Simulation summary

crystal	symmetry	system	functional	remark	result	experimental value
Ag12Sn2BiPb	I4/mmm	-	MACE-MPA-0 (machine-learned potential)	-	elastic stiffness c44 17.84 GPa; VRH Poisson's ratio 0.394; polycrystalline longitudinal elastic wave velocity v_l 2.859 km s⁻¹; transverse sound velocity v_t of the polycrystalline aggregate 1.198 km s⁻¹; Debye temperature Θ_D from the average sound velocity 147.6 K	-
TiPu2Tl2S6	C2/m	-	r²SCAN+rVV10	-	closest Ti–S contact distance 2.48 Å; closest Pu–S contact distance 2.75 Å; closest Tl–S contact distance 3.11 Å	-
Nb2Ti5O14	Cmmm	-	r²SCAN+U	-	3d-projected local density of states at the Fermi level per eV per titanium atom 0.40; 4d-projected local density of states at the Fermi level per eV per niobium atom 0.35; 2p-projected local density of states at the Fermi level per eV per oxygen atom 0.013	-
NpIn2Cl3F3	Amm2	-	r²SCAN	-	ΔH_f -2.34 eV per atom	-
In3Sn3Bi	P-1	-	r²SCAN	-	ħω_p 6.09 eV; rms electron group velocity at E_F 9.22 ×10⁵ m/s; λ × ρ_0 13.1 ×10⁻¹⁶ Ω m²; min. plasma freq. 5.26 eV; largest principal plasma frequency 6.80 eV; ρλ product along the best axis 10.3 ×10⁻¹⁶ Ω m²	-
NiCoTh2Si4	Amm2	-	r²SCAN	-	D(E_F) 0.29 per eV per atom	-
niobium trisulfide-I	P-1	F on the S site (FS), 2i position, fractional coordinates 0.04, 0.13, 0.84	DD-RSH-CAM	-	E(+1/0) - E_VBM 0.34 eV; E_CBM - E(+1/0) 0.77 eV; E(0/-1) - E_VBM 0.80 eV; E_CBM - E(0/-1) 0.31 eV	-
SnIrNb	F-43m	-	r²SCAN	-	powder d_eff 121 pm/V; max. d_SHG (all polarizations parallel) 166 pm/V; RI 4.431; Miller's rule coefficient Δ 0.019 pm/V	-
Li2NaCsTe2	P4mm	-	PBEsol	without LO-TO splitting	top zone-centre optical mode 353 cm⁻¹	-
SrBaSbI	R3m	-	r²SCAN+rVV10	-	m* of holes parallel to the (001) plane 2.8 m0; hole mass parallel to the c-axis 27 m0	-
Rh5Y3Si2	P4/mbm	-	r²SCAN	-	avg. Bader vol. (Y) 14.5 Å³; avg. Bader vol. (Rh) 21.7 Å³; avg. Bader vol. (Si) 11.2 Å³	-
HgBeS2	I-42d	Cl on S's site, in the growth that favours it most	r²SCAN with HSE06 band edges	further charges may be stable	formation energy (charge +1, Fermi level at VBM) -0.82 eV; formation energy (charge -1, Fermi level at VBM) 3.77 eV	-
Ga2Cu2SeS3	C2	-	GW (G0W0@r²SCAN)	-	VBM quasiparticle weight Z 0.72; quasiparticle residue at the bottom of the conduction band 0.79	-
GdMnBi2	P4/nmm	-	r²SCAN	-	net magnetization 0.00 Bohr magnetons per atom	-
Ca2Cu2Ga	Immm	-	r²SCAN	-	high-energy cut-off of the phonon spectrum 28 meV	-
ZnBa2N2	I4/mmm	Ba antisite on the Zn site (BaZn)	r²SCAN with HSE06 band edges	-	zero-phonon line energy E_ZPL for capture of an electron by the defect with charge +1 0.73 eV; Franck–Condon relaxation energy on electron trapping by the +1 charge state 0.36 eV; avg. phonon energy (e⁻ capture at q = +1) 43 meV; classical electron capture barrier ΔE_b (initial charge +1) 0.09 eV; PL peak position for radiative electron capture by the +1 charge state 0.37 eV; PL FWHM (300 K, electron capture, initial charge +1) 0.36 eV	-
Al3Pd2Sc3Si	P-62m	-	r²SCAN	-	avg. Bader vol. (Sc) 11.2 Å³; avg. Bader vol. (Pd) 28.5 Å³; avg. Bader vol. (Al) 12.6 Å³; avg. Bader vol. (Si) 29.2 Å³	-
GaVO4	I-4	-	HSE06	-	lowest q = 0 optical phonon frequency ν_opt (minus sign if imaginary) 59.63 cm⁻¹	-
OsMg2H4	Cmcm	-	r²SCAN	-	closest Os–H contact distance 1.67 Å; closest Mg–H contact distance 2.08 Å	-
BaZnBe2(BO3)2F2	P-3	-	r²SCAN	-	CBM effective mass 0.62 m0	-
TiRu4Mo3	I4/mmm	-	PET-OMat-S (machine-learned potential)	without LO-TO splitting	top zone-centre optical mode 274 cm⁻¹	-
TaAgAl2	P4/mmm	-	r²SCAN	-	ΔH_f -0.16 eV per atom	-
BeGeAsP	I212121	T = 600 K	r²SCAN	-	lattice thermal conductivity (k_L) 21 W m-1 K-1; k_L (no isotope scattering) 22 W m-1 K-1; lattice thermal conductivity of a polycrystal with 100 nm grains 8.3 W m-1 K-1; phonon thermal diffusivity D_ph 9.8 mm²/s; C_V/V 2.11 MJ/(m³ K); anharmonic phonon linewidth as a percentage of phonon frequency (weighted by heat capacity) 0.78	-
ZnAu2Ag	P4/mmm	-	r²SCAN	-	density of states at the Fermi level with spin-orbit coupling 0.26 per eV per atom	-
CuV	P4/nmm	at p = 16 GPa	HSE06	-	lowest q = 0 optical phonon frequency ν_opt (minus sign if imaginary) 122.1 cm⁻¹	-
M'-yttrium tantalate(1 1 -1)	P2/c	O termination above 2 O, from the bulk band edges	HSE06	-	surface EA 2.56 eV	-
C2H8N2O7V2Zn2	P21	-	r²SCAN+U+rVV10	-	elastic constant C44 23.5 GPa; elastic constant C55 20.3 GPa; elastic constant C66 28.3 GPa; elastic constant C15 6.5 GPa; elastic constant C25 7.2 GPa; elastic constant C35 11.7 GPa	-
orthorhombic calcium zirconate	Pnma	-	r²SCAN0	-	effective isotropic shear modulus μ 99.6 GPa; E (polycrystalline average) 251 GPa; Poisson coefficient ν in the isotropic approximation 0.258; elastic stiffness c11 328 GPa; elastic stiffness c12 95.7 GPa; elastic stiffness c13 124 GPa	Young's modulus = 180 GPa (ceramic)
CaAsP	Pm	at 600 K	r²SCAN	-	κ_lat (a axis) 1.4 W m-1 K-1; κ_L,b 3.6 W m-1 K-1; lattice thermal conductivity along the c axis 1.3 W m-1 K-1	-
Al5As4Sb	I-4	uniaxially strained by -1.6% along [001]	WC	-	theoretical band gap E_g 1.13 eV	-
CoAsS	Pmn21	-	PBEsol+DMFT	-	largest screened d-shell local moment in the paramagnetic phase 0.000 Bohr magnetons; maximum instantaneous local moment of a d shell 1.322 Bohr magnetons	-
amorphous Si40Se60	-	-	r²SCAN with HSE06's shift	a learned potential made the glass; this method failed a lab check: Tauc gap, between like materials	theoretical band gap energy by the Tauc method 2.371 eV	-